With r²SCAN+U (U by linear response), we obtain for Rb5Fe2O3Br5 (R-3m) (element: Fe) a band gap by r2SCAN with its own U alone of 4.12 eV.
With r²SCAN+U (U by linear response), we obtain for CsReF4 (I4/mcm) (element: Re) a band gap by r2SCAN with its own U alone of 3.08 eV.